| formula | symmetry | case | theory | LTC in the direction of easiest heat flow at 300 K from the phonon Boltzmann equation at the r2SCAN level [W/(m K)] | average lattice thermal conductivity κ_L at 300 K without isotope scattering (Boltzmann transport equation, r2SCAN) [W/(m K)] | four-phonon scattering fraction for heat-carrying modes at 300 K from the Boltzmann transport equation with r2SCAN [%] | phonon MFP at 50% of cumulative κ_L at 300 K from the Boltzmann transport equation with r2SCAN [nm] | lattice contribution to the thermal conductivity along a at 300 K (Boltzmann transport, r2SCAN functional) [W/(m K)] | lattice thermal conductivity along the b axis at 300 K (BTE, r2SCAN) [W/(m K)] |
|---|---|---|---|---|---|---|---|---|---|
| Ga4GeSb2Se | I-42m | - | r²SCAN | 9.15 | 9.01 | 10.0 | 90.8 | 9.15 | 9.15 |
| Ac2O3 | P-3m1, trigonal | temperature: 300 | r²SCAN | 3.79 | 3.65 | 16.0 | 13.1 | 3.79 | 3.79 |